First-principles data

crystal & space group & case & theory & result \\
\hline
SrCu2GeS4 & I-42m, #121 & - & r²SCAN & 50th-percentile optical transition energy 5.609 eV \\
Cd4SeTe3 & R3m & - & CAM-B3LYP & 50th-percentile optical transition energy 7.774 eV \\
Kr & Fm-3m & at 6 GPa & BEEF-vdW & 50th-percentile optical transition energy 12.88 eV \\
Ca5Bi2O2 & P4/mmm, #123 & - & G0W0+BSE & 50th-percentile optical transition energy 4.431 eV \\
SnGeSe4 & I-4 & 1 + 1 superlattice & r²SCAN & 50th-percentile optical transition energy 4.917 eV \\
BaZnGeS4 & P21/m & - & r²SCAN & 50th-percentile optical transition energy 6.588 eV \\
YInCl6 & C2/c & - & r2SCAN+D3(BJ) & 50th-percentile optical transition energy 9.258 eV; total-energy difference E − E(ordered C2) -5.689 meV atom⁻¹ \\
Ag2MgSiO4 & I-4, #82 & - & GGA-PBEsol & 50th-percentile optical transition energy 7.264 eV \\